Calculated properties

MgZn4Al2 (I4/mmm)
functional: r2SCAN
permittivity at 633 nm (ε1): -42
permittivity at 633 nm (ε2): 36

Y4GeAsTe2 (P2/m)
functional: r2SCAN+rVV10
resistivity times mean free path along worst axis: 32.7 ×10⁻¹⁶ Ω m²

SrFe(PO4)2 (P-1)
functional: r2SCAN+U
elastic constant (C11): 88.7 GPa
elastic constant (C12): 26.5 GPa
elastic constant (C13): 52.8 GPa
elastic constant (C22): 72.9 GPa
elastic constant (C23): 30.2 GPa
elastic constant (C33): 116 GPa

Al4S4TeSe (Cm), -3% biaxial strain in the (100) plane
functional: r2SCAN+D3(BJ)
energy relative to the unstrained cell: 20.82 meV/atom
mean in-plane stress, positive in tension: -5.025 GPa

Li2CeCmMo4O16 (P-4)
functional: r2SCAN+U shifted to the HSE06 gap
refractive index at long wavelengths: 2.08
electronic permittivity: 4.33
refractive index at 589 nm: 2.14
birefringence at long wavelengths: 0.057
birefringence at 589 nm: 0.059
onset of direct absorption at 1 per μm: 2.91 eV

C12H8Br2O (Ccc2)
functional: r2SCAN+rVV10
energy above hull: 232 meV/atom
cohesive energy: 5.11 eV/atom
density: 2.01 g/cm³

Ta6Cd3Ag (Amm2)
functional: LDA
remark: doubtful: it includes the strain energy of another functional's geometry
formation energy: 0.16 eV per atom

alpha-iron tetraphosphide, Ge dopant on a P site, site 4e at 0.07 0.72 0.86
functional: r2SCAN with HSE06 band edges
emission width at 300 K (electron capture at charge 0): 0.33 eV

La3Ni3Al (Cmcm)
functional: r2SCAN
absorption of a small sphere in water (400 to 700 nm): 16 μm²/μm³
absorption of a small sphere in water (700 to 1350 nm): 4.7 μm²/μm³

ScTi4N6 (Cmcm)
functional: r2SCAN
elastic constant (C44): 137 GPa
elastic constant (C55): 136 GPa
elastic constant (C66): 188 GPa

Sc3ZrFe (Pnma)
functional: r2SCAN
Neel temperature: 96 K
mean field temperature: 121 K
Curie Weiss temperature: -36 K
magnon bandwidth: 68 meV
fastest magnon speed: 23 km/s
slowest magnon speed: 15 km/s

LiTlAg2Br6 (R3)
functional: r2SCAN + SOC
valence spin splitting: 7 meV
valence spin splitting coefficient α: 0.09 eV Å
conduction spin splitting: 0.00 meV